bixbyite In<sub>2</sub>O<sub>3</sub>, (C<sub>O</sub> + Sn<sub>In</sub>) complex; r2SCAN (remark: at or just beyond a band edge in HSE06); E(0/−1) - E<sub>VBM</sub>: 2.06 eV
amorphous GeO<sub>2</sub>, In<sub>Ge</sub>, mean over sites; HSE06 (remark: this method failed its lab check; a learned potential made the glass); E(0/−1) - E<sub>VBM</sub>: 1.85 eV; E<sub>CBM</sub> - E(0/−1): 3.37 eV
LaYTe3 in Cmcm, Zr on Y's site; HSE06; E(+1/0) - E<sub>VBM</sub>: 0.55 eV; E<sub>CBM</sub> - E(+1/0): 0.02 eV
ordered Mg<sub>0.5</sub>Zn<sub>0.5</sub>Se in Pna2<sub>1</sub>, Al<sub>Zn</sub>; r²SCAN+rVV10 with HSE06 band edges; E(+1/0) - E<sub>VBM</sub>: 3.08 eV; E<sub>CBM</sub> - E(+1/0): 0.04 eV
Cu2Al2TeSe3 in C2, Se vacancy, site 4c at 0.25 0.26 0.75; r²SCAN with HSE06 band edges (remark: further charges may be stable); E(+2/0) - E<sub>VBM</sub>: 0.47 eV; E<sub>CBM</sub> - E(+2/0): 1.62 eV; E(0/−1) - E<sub>VBM</sub>: 1.43 eV; E<sub>CBM</sub> - E(0/−1): 0.66 eV; E(−1/−2) - E<sub>VBM</sub>: 2.00 eV; E<sub>CBM</sub> - E(−1/−2): 0.09 eV
CaB<sub>5</sub>O<sub>8</sub>(OH)·H<sub>2</sub>O in P2<sub>1</sub>/c, v<sub>O</sub>, site 4e at 0.39 0.67 0.28; HSE06; E(+2/0) - E<sub>VBM</sub>: 1.82 eV; E<sub>CBM</sub> - E(+2/0): 5.51 eV
ordered Sn<sub>0.5</sub>Ge<sub>0.5</sub>O<sub>2</sub> in I4<sub>1</sub>md, Sb<sub>Sn</sub>; r²SCAN with HSE06 band edges (remark: further charges may be stable); E(+1/0) - E<sub>VBM</sub>: 3.04 eV; E<sub>CBM</sub> - E(+1/0): 0.01 eV
beta-Ga2O3 in C2/m, Ge on Ga's site next to N on O's site; r2SCAN (remark: the host may rearrange around Ge_Ga–N_O(+3)); E(+3/+2) - E<sub>VBM</sub>: -0.17 eV
ordered Mg<sub>0.125</sub>Zn<sub>0.875</sub>Se in F-43m, F<sub>Se</sub>, site 16e at 0.13 0.13 0.13; r²SCAN with HSE06 band edges; E(+1/−1) - E<sub>VBM</sub>: 2.07 eV; E<sub>CBM</sub> - E(+1/−1): 0.42 eV
K2UO4 in I4/mmm, Sr on K's site; HSE06; E(+1/0) - E<sub>VBM</sub>: 3.15 eV; E<sub>CBM</sub> - E(+1/0): 0.77 eV
potassium sodium thorium oxide (K<sub>3</sub>NaTh<sub>2</sub>O<sub>6</sub>) in C2/c, Th-site vanadium, site 4e at 0 0.25 0.25; HSE06; E(+1/0) - E<sub>VBM</sub>: 2.08 eV; E<sub>CBM</sub> - E(+1/0): 3.18 eV; E(0/−1) - E<sub>VBM</sub>: 3.21 eV; E<sub>CBM</sub> - E(0/−1): 2.05 eV; E(−1/−2) - E<sub>VBM</sub>: 4.39 eV; E<sub>CBM</sub> - E(−1/−2): 0.87 eV
strontium calcium arsenide (SrCa<sub>8</sub>As<sub>6</sub>) in R-3, Se<sub>As</sub>; r²SCAN+rVV10 with HSE06 band edges (remark: further charges may be stable); E(+1/0) - E<sub>VBM</sub>: 1.99 eV; E<sub>CBM</sub> - E(+1/0): 0.06 eV
low-temperature La<sub>2</sub>WO<sub>6</sub>, v<sub>O</sub>, site 4a at 0.17 0.3 0.25; r²SCAN with HSE06 band edges (remark: further charges may be stable); E(+2/+1) - E<sub>VBM</sub>: 3.91 eV; E<sub>CBM</sub> - E(+2/+1): 0.84 eV; E(+1/0) - E<sub>VBM</sub>: 4.05 eV; E<sub>CBM</sub> - E(+1/0): 0.69 eV
tantalum oxide (Ta<sub>2</sub>O<sub>5</sub>) in Cm, Ta<sub>i</sub>; r²SCAN with HSE06 band edges (remark: further charges may be stable); E(+5/+3) - E<sub>VBM</sub>: 3.64 eV; E<sub>CBM</sub> - E(+5/+3): 0.99 eV; E(+3/+1) - E<sub>VBM</sub>: 4.09 eV; E<sub>CBM</sub> - E(+3/+1): 0.54 eV
Al5As3S3 in Pmm2, As vacancy, site 1c at 0.5 0 0.26; DD-RSH-CAM (remark: further charges may be stable); E(+3/+1) - E<sub>VBM</sub>: 0.38 eV; E<sub>CBM</sub> - E(+3/+1): 2.29 eV; E(+1/−1) - E<sub>VBM</sub>: 1.37 eV; E<sub>CBM</sub> - E(+1/−1): 1.30 eV
BiSb<sub>3</sub>Te<sub>6</sub> in R-3m, Te<sub>Sb</sub>; r²SCAN+rVV10 with HSE06 band edges (remark: further charges may be stable); E(+1/−1) - E<sub>VBM</sub>: 0.37 eV; E<sub>CBM</sub> - E(+1/−1): 0.15 eV
barium gold phosphide (BaAu<sub>2</sub>P<sub>4</sub>) in Fddd, O<sub>P</sub>; r²SCAN with HSE06 band edges; E(+1/−1) - E<sub>VBM</sub>: 0.44 eV; E<sub>CBM</sub> - E(+1/−1): 0.24 eV
C<sub>18</sub>H<sub>12</sub>Lu<sub>2</sub>O<sub>14</sub> in P-1, N<sub>O</sub>, site 2i at 0.03 0.54 0.62; r²SCAN+rVV10 with HSE06 band edges; E(0/−1) - E<sub>VBM</sub>: 2.75 eV; E<sub>CBM</sub> - E(0/−1): 1.58 eV
tetragonal SrWO<sub>4</sub>, Nb<sub>W</sub>; DD-RSH-CAM (remark: further charges may be stable); E(+1/0) - E<sub>VBM</sub>: 2.62 eV; E<sub>CBM</sub> - E(+1/0): 5.30 eV; E(0/−1) - E<sub>VBM</sub>: 2.85 eV; E<sub>CBM</sub> - E(0/−1): 5.07 eV
CuScSb<sub>2</sub>S<sub>5</sub> in Cmc2<sub>1</sub>, Mg<sub>Cu</sub>; r²SCAN+rVV10 with HSE06 band edges; E(+1/−1) - E<sub>VBM</sub>: 1.44 eV; E<sub>CBM</sub> - E(+1/−1): 0.14 eV
In2GaF5 in C2/c, Sn on Ga's site; r²SCAN+rVV10 with HSE06 band edges; E(+1/0) - E<sub>VBM</sub>: 1.28 eV; E<sub>CBM</sub> - E(+1/0): 1.63 eV; E(0/−1) - E<sub>VBM</sub>: 1.32 eV; E<sub>CBM</sub> - E(0/−1): 1.59 eV
monoclinic Y2O3 in C2/m, S on O's site, site 2a at 0 0 0; r²SCAN with HSE06 band edges (remark: further charges may be stable); E(+4/0) - E<sub>VBM</sub>: 0.95 eV; E<sub>CBM</sub> - E(+4/0): 4.66 eV; E(0/−1) - E<sub>VBM</sub>: 5.35 eV; E<sub>CBM</sub> - E(0/−1): 0.26 eV; E(−1/−2) - E<sub>VBM</sub>: 5.44 eV
Li7TaO6 in R3, interstitial Li; DD-RSH-CAM (remark: further charges may be stable); E(+1/0) - E<sub>VBM</sub>: 6.51 eV; E<sub>CBM</sub> - E(+1/0): 1.67 eV
wurtzite AlN in P6<sub>3</sub>mc, (B<sub>Al</sub> + Ge<sub>Al</sub>) complex; HSE06; E(+1/−1) - E<sub>VBM</sub>: 4.47 eV; E<sub>CBM</sub> - E(+1/−1): 1.13 eV